{"compound": "GeP₂S₆", "space_group": "R3", "system": "conduction electrons", "method": "r2SCAN + SOC", "remark": "The undoped crystal's own electrons and holes change the coefficient by 10 μV/K or more up to 10¹⁸ per cm³ at 900 K, and the second set's often at heavier doping and lower temperature too. Those values hang on the gap, and on giving electrons and holes the same relaxation time. r2SCAN usually makes a gap too narrow. HSE06 gives these bands a gap of 1.79 eV", "thermoelectric power at 900 K and a carrier density of 1e+18 cm⁻³ [uV/K]": -606, "thermoelectric power at 900 K and a carrier density of 1e+19 cm⁻³ [uV/K]": -520, "thermoelectric power at 900 K and a carrier density of 1e+20 cm⁻³ [uV/K]": -328, "thermoelectric power at 900 K and a carrier density of 1e+21 cm⁻³ [uV/K]": -145}